LiBF$_{4}$ (I-42m, No. 121) was studied in r²SCAN, where its density equals 2.52 g cm⁻³, its ΔE vs. competing phases equals 26 meV per atom and its crystal binding energy relative to isolated atoms equals 5.03 eV/atom. In experiments on LiBF4 (P3121), the density is 1.967 g/cm³.
Within PBEsol, TaCu$_{2}$Ga (Fm-3m, No. 225) is found to have a volume of 14 A^3/atom.
Within r²SCAN, LuMnGa (P4/nmm) is found to have a largest local moment of 3.75 Bohr magnetons, a saturation magnetic polarisation J$_{s}$ of 0.00 T, a magnitude of the spin polarisation of the Fermi-level density of states of 0.0 % and an E(lowest non-FM order) − E(FM) of -157 meV per magnetic atom.
Ba$_{2}$Ag$_{2}$BiSb (P-6m2, No. 187) was studied in HSE06, where its computed energy band gap equals 0.3 eV.
Within PBEsol, HfCu2In (Fm-3m) is found to have an elastic stiffness coefficient c$_{44}$ of 81.86 GPa, a Poisson's ratio (Hill) of 0.322, a polycrystalline P-wave velocity of 4.383 km s⁻¹, a S-wave velocity of the polycrystalline material of 2.247 km s⁻¹ and a Debye temperature Θ$_{D}$ from the average sound velocity of 299.2 K.
Within RPBE, La$_{2}$Rh$_{2}$Pb (201) (P4/mbm, No. 127) is found to have a RPBE E$_{ads}$(N$_{2}$, molecular) of -0.09 eV.
Tl$_{3}$GaS$_{3}$ (Cmc2$_{1}$, No. 36) (without spin polarization) was studied in optB86b-vdW, where its volume equals 27 A^3/atom.
Within PBEsol, δ-WC is found to have a phonon contribution to the basal-plane electrical resistivity at 300 K of 11.15 μΩ cm, a c-axis electron-phonon resistivity at 300 K of 11.21 μΩ cm, an electron-phonon coupling strength λ of 0.157 and an electronic MFP λ$_{e}$ (T = 300 K) of 25.09 nm. Experimentally, it has a resistivity of 19.2 μΩ cm (WC type).